Calculated properties

Ca4SbPO (I4mm) by DFT-r2SCAN → density ρ 3.27 g/cc, energy relative to competing phases 5 meV/atom, energy of cohesion 4.32 eV per atom
H2 K1 P1 (No. 11) by r²SCAN+rVV10 → density ρ 1.53 g/cc, energy relative to competing phases -54 meV/atom, energy of cohesion 2.64 eV per atom
Hg1 Ir2 Te1 (No. 187) by r²SCAN+rVV10 → density ρ 15.33 g/cc, energy relative to competing phases 404 meV/atom, energy of cohesion 4.33 eV per atom, DOS(EF) 0.46 per eV per atom
Mg3NbON3 (Pm-3m) by r²SCAN+rVV10 → density ρ 4.71 g/cc, energy relative to competing phases 62 meV/atom, energy of cohesion 5.34 eV per atom
CsCl-type ReAl by DFT-r2SCAN → density ρ 12.60 g/cc, energy relative to competing phases 351 meV/atom, energy of cohesion 5.57 eV per atom, DOS(EF) 1.03 per eV per atom
Mo2 Pa1 Ta1 (No. 225) by DFT-PBEsol → density ρ 14.10 g/cc, DOS(EF) 0.91 per eV per atom
Pt3Tl2Pb (P6/mmm) by DFT-PBE → density ρ 14.43 g/cc, energy relative to competing phases 83 meV/atom, energy of cohesion 3.98 eV per atom, DOS(EF) 0.57 per eV per atom
Cu2 Si2 Th1 (No. 139) by DFT-r2SCAN → density ρ 8.35 g/cc, energy of cohesion 5.21 eV per atom, DOS(EF) 0.266 per eV per atom
Li2MnF4 (C2/c) by r²SCAN+U+rVV10 → density ρ 3.23 g/cc, energy relative to competing phases 41 meV/atom
Ca2 Na1 Sb1 (No. 166) by DFT-HSE06 → density ρ 2.31 g/cc
Ge1 Na1 O5 Ta1 (No. 15) by DFT-PBE → density ρ 5.53 g/cc, energy relative to competing phases -24 meV/atom, energy of cohesion 5.85 eV per atom
Ag₃BO₃-I (No. 155) by DFT-PBE → density ρ 6.47 g/cc, energy relative to competing phases 71 meV/atom, energy of cohesion 4.15 eV per atom, DOS(EF) 0.17 per eV per atom
Cl1 Sc1 Se2 Sn1 (No. 62), without spin polarization by DFT-PBE → density ρ 4.12 g/cc, energy of cohesion 4.10 eV per atom
Mn3 Pb1 Pd4 (No. 123) by DFT-r2SCAN → density ρ 10.36 g/cc, energy relative to competing phases 82 meV/atom, energy of cohesion 4.01 eV per atom, DOS(EF) 0.32 per eV per atom
Al1 B1 N1 Sb1 (No. 160) by DFT-PBEsol → density ρ 5.001 g/cc, average nearest-neighbor distance 1.842 angstrom, length of lattice vector a 3.398 angstrom, unit cell dimension c 17.29 angstrom, average Sb-site bond length (3 nearest neighbors) 2.213 angstrom
As1 Ge4 Te5 (No. 12) by r²SCAN+rVV10 → density ρ 6.09 g/cc, energy of cohesion 3.19 eV per atom, DOS(EF) 0.11 per eV per atom